compound & symmetry & theory & result \\
\hline
Ba$_{2}$Cl$_{2}$NiO$_{10}$Te$_{4}$ & P$\bar{1}$ & r2SCAN+U & total magnetic moment per atom 0.00 μB per atom \\
Al$_{3}$Zr$_{2}$ & Fdd2 & vdW-DF3-opt1 & calculated electronic band gap 0.00 eV \\